First-principles data

Au2LaO4 [C2/c] by DFT (r2SCAN) => dE_g/dP -1.4 meV/GPa, computed volume deformation potential of the band gap aV 0.20 eV, computed slope of the minimum direct gap vs. ln(V/V0) 0.04 eV, slope of ln(magnetic moment) vs. ln(volume) 0.18, K 140 GPa